Simulation summary

| crystal | symmetry | method | result |
|---|---|---|---|
| AgPt2Mg8 | #44 | r2SCAN | Fermi-level density of states g(EF) in the presence of SOC 0.35 per eV per atom |
| Al6Mn2Hf3 | #59 | r2SCAN | Fermi-level density of states g(EF) in the presence of SOC 0.43 per eV per atom; cohesive energy including spin-orbit coupling 4.60 eV/atom |
| YMgPdAu | F-43m | r2SCAN | Fermi-level density of states g(EF) in the presence of SOC 0.51 per eV per atom |
| Y3Sn7 | Cmmm | r2SCAN | Fermi-level density of states g(EF) in the presence of SOC 0.33 per eV per atom |
| La4Sb3As | #65 | r²SCAN+rVV10 | Fermi-level density of states g(EF) in the presence of SOC 0.08 per eV per atom |
| Ce4AsTe3 | I4/mmm | r²SCAN+rVV10 | Fermi-level density of states g(EF) in the presence of SOC 0.95 per eV per atom |
| Pt9Cr2V | #123 | r2SCAN | Fermi-level density of states g(EF) in the presence of SOC 1.15 per eV per atom; cohesive energy including spin-orbit coupling 5.22 eV/atom |
| Sn2RhSc8 | #71 | r2SCAN | Fermi-level density of states g(EF) in the presence of SOC 0.70 per eV per atom |
| MgPt7Ge2Bi2 | #139 | r2SCAN | Fermi-level density of states g(EF) in the presence of SOC 0.43 per eV per atom |